Computed values

Calculations on Ta7In intermetallic [Cmmm] (at 3 GPa) with r2SCAN meta-GGA yield a longest In bond length in the first coordination shell of 3.381 angstrom and a volume change of -1.582 %.